Calculated properties

## MnP-type platinum silicide
r2SCAN+D4 results
cell volume (Z = 4): 119.5 Å³

## AuNiS₂ [R3̄m, no. 166]
DFT-LDA results
cell volume (hexagonal axes, Z = 3): 194.6 Å³

## zinc metagermanate [R3̄c, no. 167]
r²SCAN results
cell volume (hexagonal axes, Z = 6): 332.7 Å³
volume per atom: 11.09 Å³

## In2Al2NAs3 [Cm]
PET-OMat-S+D3(BJ) (machine-learned potential) results
cell volume (16 atoms): 345.0 Å³